Computed values

LaY3 (P63/mmc) | DFT (r2SCAN) | distance to the convex hull: 26 meV/atom | cohesive energy per atom: 4.05 eV per atom | Fermi-level density of states: 0.92 per eV per atom | γ_bare: 8.64 mJ/(mol K²) | D_calc: 4.77 g/cc
Zr6AlSn (P4/mmm) | DFT (r2SCAN) | distance to the convex hull: 25 meV/atom | cohesive energy per atom: 5.47 eV per atom | Fermi-level density of states: 0.80 per eV per atom | γ_bare: 15.12 mJ/(mol K²) | D_calc: 6.66 g/cc | DFT+SOC formation energy: -0.349 eV per atom
V2PtPdGa2 (P-6m2) | PBEsol+DMFT (remark: not the ground state) | linear specific heat coefficient γ: 28.218 mJ/(mol K²)
Hf2CoN2 (001) surface (I4/mmm), d_slab = 17.4 Å | PBEsol+DMFT | linear specific heat coefficient γ: 7.805 mJ/(mol K²)
Ca2PtSb (P21/m) | r²SCAN+rVV10 | distance to the convex hull: 150 meV/atom | cohesive energy per atom: 4.32 eV per atom | Fermi-level density of states: 0.62 per eV per atom | γ_bare: 5.88 mJ/(mol K²) | D_calc: 6.36 g/cc | DFT+SOC formation energy: -0.959 eV per atom
Ti2Co3Al3 (P4mm) | PBEsol+DMFT | linear specific heat coefficient γ: 13.488 mJ/(mol K²)
Cs3LiSc2Cl9 (P-3m1) | r²SCAN+rVV10 | distance to the convex hull: 16 meV/atom | cohesive energy per atom: 4.03 eV per atom | Fermi-level density of states: 0.25 per eV per atom | γ_bare: 8.8 mJ/(mol K²) | D_calc: 3.38 g/cc
NiPt2Ag (P4/mmm) | DFT (r2SCAN) | distance to the convex hull: 30 meV/atom | cohesive energy per atom: 4.80 eV per atom | Fermi-level density of states: 0.63 per eV per atom | γ_bare: 5.92 mJ/(mol K²) | D_calc: 15.76 g/cc | DFT+SOC formation energy: -0.060 eV per atom
Mo4AlS8 (001) surface (I-4m2), d_slab = 4.8 Å | PBEsol+DMFT | linear specific heat coefficient γ: 29.84 mJ/(mol K²)
CsKPo4 (P4/mmm) | r²SCAN+rVV10 | distance to the convex hull: 42 meV/atom | cohesive energy per atom: 2.54 eV per atom | Fermi-level density of states: 0.32 per eV per atom | γ_bare: 4.50 mJ/(mol K²) | D_calc: 6.32 g/cc | DFT+SOC formation energy: -0.589 eV per atom
Mg2B24C (P-4n2) | DFT (r2SCAN) | phonon entropy Sph(50 K): 3 J/(mol K) | phonon entropy Sph(100 K): 16 J/(mol K) | phonon entropy Sph(200 K): 78 J/(mol K) | phonon entropy Sph(298 K): 170 J/(mol K) | phonon entropy Sph(600 K): 470 J/(mol K) | phonon entropy Sph(1000 K): 767 J/(mol K)
Y7In3N2 (Cmmm) | r²SCAN, harmonic, at constant volume | r2SCAN harmonic phonon heat capacity at 298 K: 277 J/(mol K)
CoNiTe4 (P21/c) | PBEsol+DMFT | linear specific heat coefficient γ: 13.782 mJ/(mol K²)
La2NiAu (Pmc21) | DFT (r2SCAN) | distance to the convex hull: 33 meV/atom | cohesive energy per atom: 4.54 eV per atom | Fermi-level density of states: 0.93 per eV per atom | γ_bare: 8.80 mJ/(mol K²) | D_calc: 8.74 g/cc | DFT+SOC formation energy: -0.571 eV per atom
HfCoSi2 (Immm) | DFT (r2SCAN) | distance to the convex hull: 41 meV/atom | cohesive energy per atom: 5.76 eV per atom | Fermi-level density of states: 0.48 per eV per atom | γ_bare: 4.48 mJ/(mol K²) | D_calc: 8.90 g/cc | DFT+SOC formation energy: -0.657 eV per atom
Ag4Te3Se2 (C2/m) | r²SCAN+rVV10 | distance to the convex hull: 137 meV/atom | cohesive energy per atom: 2.79 eV per atom | Fermi-level density of states: 0.25 per eV per atom | γ_bare: 5.31 mJ/(mol K²) | D_calc: 6.75 g/cc | DFT+SOC formation energy: 0.057 eV per atom
Ti4CoAg (P4/mmm) | PBEsol+DMFT | linear specific heat coefficient γ: 15.342 mJ/(mol K²)
NbIr3 (P63/mmc) | PBEsol+DMFT | linear specific heat coefficient γ: 3.356 mJ/(mol K²)
Ba2Rh2Zn (R-3m) | PBEsol+DMFT | linear specific heat coefficient γ: 9.640 mJ/(mol K²)
amorphous hafnium titanium zirconium scandium oxide (Ti/(Hf+Ti+Zr+Sc) = 0.23, Zr/(Hf+Ti+Zr+Sc) = 0.16, Sc/(Hf+Ti+Zr+Sc) = 0.12) | r²SCAN+rVV10 (remark: a learned potential made the glass) | phonon entropy Sph (T = 300 K): 2.29 k_B per atom | zero-point energy: 69.7 meV/atom
Co2PdNi4 (I4mm) | PBEsol+DMFT | linear specific heat coefficient γ: 149.38 mJ/(mol K²)
Mg7Rh (R-3m) | DFT (r2SCAN) | distance to the convex hull: 90 meV/atom | cohesive energy per atom: 2.29 eV per atom | Fermi-level density of states: 0.37 per eV per atom | γ_bare: 6.96 mJ/(mol K²) | D_calc: 2.90 g/cc
Ce2PaO6 (P-3m1) | DFT (r2SCAN) | distance to the convex hull: 0.0 meV/atom | cohesive energy per atom: 7.40 eV per atom | Fermi-level density of states: 0.61 per eV per atom | γ_bare: 12.87 mJ/(mol K²) | D_calc: 8.18 g/cc | DFT+SOC formation energy: -3.925 eV per atom
NiIr4Ga3 (I4/mmm) | DFT (r2SCAN) | distance to the convex hull: 4 meV/atom | cohesive energy per atom: 5.55 eV per atom | Fermi-level density of states: 0.27 per eV per atom | γ_bare: 5.04 mJ/(mol K²) | D_calc: 15.92 g/cc | DFT+SOC formation energy: -0.319 eV per atom